| compound | space group | theory | remark | formation energy per atom [eV/atom] |
|---|---|---|---|---|
| BaCo₂NbN₃ (barium cobalt niobium nitride) | Cc | DFT (r2SCAN) | - | -0.60 |
| TiNb₃Ga₂N₂ (titanium niobium gallium nitride) | P3m1 | DFT (r2SCAN) | - | -0.94 |
| BaZn₂Bi₂ intermetallic | P-3m1 | r2SCAN+SOC | doubtful: it includes the strain energy of another functional's geometry | -0.43 |
| RbRhNp₂S₄ (rubidium rhodium neptunium sulfide) | Cmcm | DFT (r2SCAN) | - | -1.67 |
| CdAl₂SnO₆ (cadmium aluminum tin oxide) | P-3m1 | rVV10 | - | -2.18 |
| ordered GaTe₀.₁₂₅Se₀.₃₇₅S₀.₅ | Cm | r2SCAN+D3(BJ) | - | -0.70 |
| BaPdI₄O₁₂ | P1 | r2SCAN, corrected for spin-orbit coupling | - | -0.71 |
| Cu₂SiTe₃ | Imm2 | PET-OMAD-S (machine-learned potential) | - | -0.02 |
| CsPa2Br8 | P-1 | r2SCAN+rVV10 | - | -1.68 |
| Ca₂TaMoO₆ (calcium tantalum molybdenum oxide) | P2₁/c | r2SCAN+U | - | -3.10 |
| PbGe4Se5 | Immm | DFT (r2SCAN) | - | -0.22 |
| IrSnGe (iridium tin germanide) | F-43m | DFT (r2SCAN) | - | -0.20 |